Computed values

| compound | symmetry | functional | result |
|---|---|---|---|
| Y₃Rh₄Ge₄ | Immm | DFT-r2SCAN | Y 4d PDOS at E_F (states/eV/Y atom) 0.41; Rh 4d PDOS at E_F (states/eV/Rh atom) 0.58; Ge 4s PDOS at E_F (states/eV/Ge atom) 0.017; Ge 4p PDOS at E_F (states/eV/Ge atom) 0.35 |
| FeRh2Pd | P4/mmm | DFT-r2SCAN | Fe 3d PDOS at E_F (states/eV/Fe atom) 0.40; Rh 4d PDOS at E_F (states/eV/Rh atom) 1.36; Pd 4d PDOS at E_F (states/eV/Pd atom) 1.17 |
| Pd5Ag7 | C2/m | DFT-r2SCAN | Pd 4d PDOS at E_F (states/eV/Pd atom) 0.33; Ag 4d PDOS at E_F (states/eV/Ag atom) 0.040 |
| Sc₂PtSe | Cmcm | DFT-r2SCAN | Sc 3d PDOS at E_F (states/eV/Sc atom) 0.94; Pt 5d PDOS at E_F (states/eV/Pt atom) 0.16; Se 4p PDOS at E_F (states/eV/Se atom) 0.080 |
| MgGa₂Al | Pnma | DFT-r2SCAN | Ga 4s PDOS at E_F (states/eV/Ga atom) 0.084; Ga 4p PDOS at E_F (states/eV/Ga atom) 0.29; Al 3p PDOS at E_F (states/eV/Al atom) 0.20 |
| Ca8Sb5S | I-4 | r2SCAN+rVV10 | Ca 3d PDOS at E_F (states/eV/Ca atom) 0.20; Sb 5s PDOS at E_F (states/eV/Sb atom) 0.004; Sb 5p PDOS at E_F (states/eV/Sb atom) 0.90; S 3p PDOS at E_F (states/eV/S atom) 0.057 |
| Ni₃AuP₈ | R-3 | DFT-r2SCAN | Ni 3d PDOS at E_F (states/eV/Ni atom) 0.42; Au 5d PDOS at E_F (states/eV/Au atom) 0.14; P 3p PDOS at E_F (states/eV/P atom) 0.19 |
| Ba₂Pd | R3m | r2SCAN+rVV10 | Ba 5d PDOS at E_F (states/eV/Ba atom) 0.44; Pd 4d PDOS at E_F (states/eV/Pd atom) 0.024 |
| Ta5Co | Cmmm | DFT-r2SCAN | Ta 5d PDOS at E_F (states/eV/Ta atom) 0.85; Co 3d PDOS at E_F (states/eV/Co atom) 0.38 |
| ordered Mg₀.₅Zn₁.₅Pt | P6/mmm | DFT-r2SCAN | Pt 5d PDOS at E_F (states/eV/Pt atom) 0.22; Zn 3d PDOS at E_F (states/eV/Zn atom) 0.012 |
| Ti₄NbC₄ | I4/m | DFT-r2SCAN | Ti 3d PDOS at E_F (states/eV/Ti atom) 0.54; Nb 4d PDOS at E_F (states/eV/Nb atom) 1.06; C 2p PDOS at E_F (states/eV/C atom) 0.11 |
| Ba₆PtAu₂S | R3 | DFT-r2SCAN | Ba 5d PDOS at E_F (states/eV/Ba atom) 0.55; Pt 5d PDOS at E_F (states/eV/Pt atom) 0.044; Au 5d PDOS at E_F (states/eV/Au atom) 0.017; S 3p PDOS at E_F (states/eV/S atom) 0.074 |